crystal & space group & method & result \\
\hline
tetragonal ordered Ge₀.₂₅Si₀.₇₅ & P4̄m2 & PET-MAD-S 1.6 (machine-learned potential) & cell volume (4 atoms) 83.04 Å³; volume per atom 20.76 Å³ \\
rhombohedral AsGa₅InNP₄ & R3 & r2SCAN+D3(BJ)-ATM & cell volume (hexagonal axes, Z = 3) 702.2 Å³ \\
Ca2RhNiZn & Imm2 & HSE06 & cell volume (10 atoms) 198.1 Å³ \\
rhombohedral Co₃Ge₃SiV & R3 & PET-OMat-S (machine-learned potential) & cell volume (hexagonal axes) 306.9 Å³; number of formula units Z 3 \\
orthorhombic As₂Ca₃H₂Sr & Fmmm & PBE & cell volume 755.9 Å³; number of formula units Z 4 \\
Ca2IrRhN2 & Pmmm & HSE06 & cell volume (6 atoms) 98.62 Å³ \\
monoclinic AlCd₂Cu & Pm & MACE-MPA-0 (machine-learned potential) & cell volume 148.9 Å³; number of formula units Z 2 \\
Nb2V3N5 & P-6m2 & PET-OMat-S (machine-learned potential) & cell volume (10 atoms) 96.59 Å³; volume per atom 9.659 Å³ \\
Hf4Ta2Sn3C4 & P63/mmc & r2SCAN & cell volume 411.6 Å³; number of formula units Z 2; volume per atom 15.83 Å³ \\
CrGe₂LiO₆ pyroxene & - & r2SCAN+U, at 300 K with vibrations & cell volume (40 atoms) 439.2 Å³ \\
cubic AlCo₂Ru & Fm3̄m & PET-OMat-S (machine-learned potential) & cell volume (Z = 4) 199.3 Å³ \\
Pb2BiNbO6 & P4/mmm & PBE & cell volume (10 atoms) 156.2 Å³ \\
tetragonal Ag₂KSbSe₄ & I4̄2m & PET-OMAD-S (machine-learned potential) & cell volume 448.7 Å³; number of formula units Z 2 \\
Na2MgSnS4 & P2/m & r2SCAN+rVV10 & cell volume 159.8 Å³; number of formula units Z 1 \\
Zn2GaAl3O8 & Cm & MACE-MPA-0 (machine-learned potential) & cell volume 290.4 Å³; number of formula units Z 2 \\
hexagonal Ru₂Si & P6̄2m & TM & cell volume 117.0 Å³; number of formula units Z 3; volume per atom 13.00 Å³ \\